Simulation summary

According to PBEsol, Cu15BeB16PSe31 (P1) has a total magnetic moment of 0.00 μB per formula unit.